Simulation summary

Calculations on a GeTe (110) (Fm$\bar{3}$m)/ZrO$_2$ (110) (Pca2$_1$) heterostructure with r²SCAN+rVV10 with HSE06 band edges yield a valence-band edge of GeTe above that of ZrO$_2$ of 3.60 eV and a conduction-band edge of GeTe above that of ZrO$_2$ of -1.62 eV.

Calculations on Pm-3m SrTiO3(100) on I4/mmm OsAl2(001) with r²SCAN+rVV10 with HSE06 band edges yield a valence-band edge of SrTiO$_3$ above that of OsAl$_2$ of -2.81 eV and a conduction-band edge of SrTiO$_3$ above that of OsAl$_2$ of -0.51 eV.

With r²SCAN+rVV10 with HSE06 band edges, we obtain for a ZnSb (010) (Pbca)/RbTbS$_2$ (10$\bar{1}$4) (R$\bar{3}$m) heterostructure (remark: 4f levels left out) a valence-band edge of ZnSb above that of RbTbS$_2$ of 1.90 eV.

With r²SCAN+rVV10 with HSE06 band edges, we obtain for a SiGe (110) (F$\bar{4}$3m)/Cu$_2$GeSe$_3$ (010) (Cc) heterostructure a valence-band edge of SiGe above that of Cu$_2$GeSe$_3$ of 0.0840 eV and a conduction-band edge of SiGe above that of Cu$_2$GeSe$_3$ of 0.609 eV.

With r²SCAN+rVV10 with HSE06 band edges, we obtain for a Li$_3$As (0001) (P6$_3$/mmc)/Si (111) (Fd$\bar{3}$m) heterostructure a valence-band edge of Li$_3$As above that of Si of -0.595 eV and a conduction-band edge of Li$_3$As above that of Si of -0.629 eV.

Calculations on a KCuO$_2$ (110) (Cmcm)/Ba$_2$BiSbO$_6$ (0001) (R$\bar{3}$) heterostructure with r²SCAN+rVV10 with HSE06 band edges yield a valence-band edge of KCuO$_2$ above that of Ba$_2$BiSbO$_6$ of -1.57 eV and a conduction-band edge of KCuO$_2$ above that of Ba$_2$BiSbO$_6$ of -1.33 eV.

With r²SCAN+rVV10 with HSE06 band edges, we obtain for a HfZrO$_4$ (001) (P2$_1$) [ferroelectric hafnia (100)]/BiVO$_4$ (010) (C2/c) heterostructure a valence-band edge of HfZrO$_4$ above that of BiVO$_4$ of -0.911 eV and a conduction-band edge of HfZrO$_4$ above that of BiVO$_4$ of 1.67 eV.

With r²SCAN+rVV10 with HSE06 band edges, we obtain for a CsF (110) (Fm$\bar{3}$m)/Ca$_2$SnO$_4$ (010) (Pbam) heterostructure a valence-band edge of CsF above that of Ca$_2$SnO$_4$ of -2.15 eV and a conduction-band edge of CsF above that of Ca$_2$SnO$_4$ of 0.717 eV.

Calculations on an AlGaN$_2$ (100) (Pmc2$_1$) [wurtzite (11-20)]/Lu$_2$WO$_6$ (101) (P2/c) heterostructure, fit 2 with r²SCAN+rVV10 with HSE06 band edges yield a valence-band edge of AlGaN$_2$ above that of Lu$_2$WO$_6$ of 1.18 eV and a conduction-band edge of AlGaN$_2$ above that of Lu$_2$WO$_6$ of 0.830 eV.

Calculations on a FeSi (110) (P2$_1$3)/CuAlTe$_2$ (110) (I$\bar{4}$2d) heterostructure with r²SCAN+rVV10 with HSE06 band edges yield a valence-band edge of FeSi above that of CuAlTe$_2$ of 0.33 eV and a conduction-band edge of FeSi above that of CuAlTe$_2$ of -0.33 eV.

With r²SCAN+rVV10 with HSE06 band edges, we obtain for a SnS$_2$ (0001) (P$\bar{3}$m1)/GaS (0001) (P6$_3$/mmc) heterostructure a valence-band edge of SnS$_2$ above that of GaS of -1.13 eV and a conduction-band edge of SnS$_2$ above that of GaS of -1.13 eV.

Calculations on a BaMg$_2$Bi$_2$ (0001) (P$\bar{3}$m1)/WS$_2$ (0001) (P6$_3$/mmc) heterostructure with r²SCAN+rVV10 with HSE06 band edges yield a valence-band edge of BaMg$_2$Bi$_2$ above that of WS$_2$ of 1.70 eV and a conduction-band edge of BaMg$_2$Bi$_2$ above that of WS$_2$ of 0.765 eV.

With r²SCAN+rVV10 with HSE06 band edges, we obtain for a NiTiO$_3$ (0001) (R$\bar{3}$)/SrMg$_2$As$_2$ (0001) (P$\bar{3}$m1) heterostructure a valence-band edge of NiTiO$_3$ above that of SrMg$_2$As$_2$ of -2.71 eV and a conduction-band edge of NiTiO$_3$ above that of SrMg$_2$As$_2$ of -0.41 eV.

Calculations on a HoNiSb (110) (F$\bar{4}$3m)/TbNiSb (110) (F$\bar{4}$3m) heterostructure with r²SCAN+rVV10 with HSE06 band edges (remark: 4f levels left out) yield a valence-band edge of HoNiSb above that of TbNiSb of 0.05 eV and a conduction-band edge of HoNiSb above that of TbNiSb of 0.01 eV.

With r²SCAN+rVV10 with HSE06 band edges, we obtain for a Sm$_2$O$_2$S (0001) (P$\bar{3}$m1)/SiC$_2$N$_4$ (110) (Pn$\bar{3}$m) heterostructure (remark: 4f levels left out) a valence-band edge of Sm$_2$O$_2$S above that of SiC$_2$N$_4$ of 0.45 eV and a conduction-band edge of Sm$_2$O$_2$S above that of SiC$_2$N$_4$ of -1.18 eV.

With r²SCAN+rVV10 with HSE06 band edges, we obtain for Ia-3 Y2O3(110) on P21/m HfSe3(001) a valence-band edge of Y$_2$O$_3$ above that of HfSe$_3$ of -0.662 eV and a conduction-band edge of Y$_2$O$_3$ above that of HfSe$_3$ of 4.19 eV.

Calculations on an AlInN$_2$ (110) (Pmc2$_1$) [wurtzite (10-10)]/CaMg$_2$N$_2$ (10$\bar{1}$1) (P$\bar{3}$m1) heterostructure with r²SCAN+rVV10 with HSE06 band edges yield a valence-band edge of AlInN$_2$ above that of CaMg$_2$N$_2$ of -0.27 eV and a conduction-band edge of AlInN$_2$ above that of CaMg$_2$N$_2$ of -1.06 eV.

Calculations on C2/m NiPS3(001) on P63/mmc WSe2(0001) with r²SCAN+rVV10 with HSE06 band edges yield a valence-band edge of NiPS$_3$ above that of WSe$_2$ of -1.71 eV and a conduction-band edge of NiPS$_3$ above that of WSe$_2$ of -0.13 eV.

With r²SCAN+rVV10 with HSE06 band edges, we obtain for a Bi$_2$S$_3$ (100) (Pnma)/RbO (011) (Immm) heterostructure a valence-band edge of Bi$_2$S$_3$ above that of RbO of -1.16 eV.

With r²SCAN+rVV10 with HSE06 band edges, we obtain for a La$_2$SiO$_5$ (010) (P2$_1$/c)/Zn$_2$V$_2$O$_7$ (021) (C2/m) heterostructure a valence-band edge of La$_2$SiO$_5$ above that of Zn$_2$V$_2$O$_7$ of 0.60 eV and a conduction-band edge of La$_2$SiO$_5$ above that of Zn$_2$V$_2$O$_7$ of 3.39 eV.

With r²SCAN+rVV10, we obtain for F-43m InAs(110) on I-42d ZnSnAs2(110) (remark: not checked against measurements) a valence-band edge of InAs above that of ZnSnAs$_2$ of -0.10 eV and a conduction-band edge of InAs above that of ZnSnAs$_2$ of -0.35 eV.

With HSE06 hybrid DFT, we obtain for an InGaP$_2$ (112) (P$\bar{4}$m2) [zincblende (110)]/ZnSnAs$_2$ (110) (I$\bar{4}$2d) heterostructure, fit 3 (remark: not checked against measurements) a valence-band edge of InGaP$_2$ above that of ZnSnAs$_2$ of -0.50 eV and a conduction-band edge of InGaP$_2$ above that of ZnSnAs$_2$ of 0.63 eV.

Calculations on a PtAs$_2$ (100) (Pa$\bar{3}$)/Si (100) (Fd$\bar{3}$m) heterostructure with r²SCAN+rVV10 with HSE06 band edges yield a valence-band edge of PtAs$_2$ above that of Si of -0.215 eV.

With r²SCAN+rVV10 with HSE06 band edges, we obtain for a SiS$_2$ (100) (Ibam)/Sb$_2$Te$_3$ (0001) (R$\bar{3}$m) heterostructure a valence-band edge of SiS$_2$ above that of Sb$_2$Te$_3$ of -2.18 eV and a conduction-band edge of SiS$_2$ above that of Sb$_2$Te$_3$ of 1.49 eV.